* Ba2Pd4AuIn3 (P-4m2): DFT-r2SCAN nearest-neighbour Pd–In distance 2.69 Å, nearest-neighbour Pd–Au distance 2.76 Å, nearest-neighbour Ba–Au distance 3.57 Å
* Ta3MoN2 (P3m1): DFT-PBEsol elastic constant C33 452.7 GPa, elastic constant C44 114.7 GPa, free-carrier plasma energy averaged over all directions 5.314 eV, intraband plasma energy for polarisation parallel to the basal plane 5.363 eV, ωp ∥ c 5.216 eV, ρ × λ (directional average) 9.581 10⁻¹⁶ Ω m²
* SmNiGe (Pnma): DFT-r2SCAN principal component of the electric field gradient at the nickel site 2.94 ×10²¹ V/m², asymmetry parameter of the electric field gradient at Ni 0.91, magnitude of CQ(Ni) 11.5 MHz, highest zero-field quadrupole resonance frequency of the Ni nuclei 6.49 MHz, principal component of the electric field gradient at the germanium site 5.87 ×10²¹ V/m², asymmetry parameter of the electric field gradient at Ge 0.27
* amorphous hafnium tantalum aluminum scandium oxide (Hf0.44Ta0.29Al0.22Sc0.05O2.01): r2SCAN+rVV10 (remark: a learned potential made the glass) harmonic specific heat at 100 K 0.128 J/(g K), harmonic specific heat at 150 K 0.193 J/(g K), harmonic specific heat at 200 K 0.247 J/(g K), harmonic specific heat at 250 K 0.288 J/(g K), harmonic specific heat at 300 K 0.319 J/(g K), harmonic specific heat at 400 K 0.360 J/(g K)
* Ca2BiNbO6 (Cmc2_1): DFT-r2SCAN average self-force constant of Ca 122 N/m, average self-force constant of Bi 231 N/m, average self-force constant of Nb 755 N/m, average self-force constant of O 189 N/m
* CuInW2O8 (C2/c): DFT-r2SCAN Fröhlich coupling constant α for electrons 1.67, polaron binding energy for electrons 100 meV, effective mass of the electron polaron 2.5 m_e, hole Fröhlich parameter αh 2.12, polaron binding energy Ep (holes) 130 meV
* YFeC (P4_2/mmc): DFT-r2SCAN formation energy relative to the convex hull 29 meV/atom, E_coh per atom 5.75 eV/atom, theoretical density 5.43 g/cm3
* La12Ni6Ag (Im-3): DFT-r2SCAN nearest-neighbour spacing d(Ni–Ni) 2.58 Å, nearest-neighbour La–Ni distance 2.73 Å, nearest-neighbour La–Ag distance 3.65 Å